| formula | symmetry | system | method | result |
|---|---|---|---|---|
| ScCr2W2O3F9 | R32 | - | r2SCAN+U | E_f -2.7 eV atom⁻¹ |
| Pb2GaO3Br | P4/nmm | at 9 GPa | DFT-PBEsol | mean atomic volume 15 Å³ per atom |